Simulation summary

With r2SCAN, we obtain for NiRhPtGa (I-4m2) a magnetic moment of 0.37 Bohr magnetons per atom.
With r²SCAN+U, we obtain for huntite-type TbCr3(BO3)4 a formation energy of -2.77 eV atom⁻¹.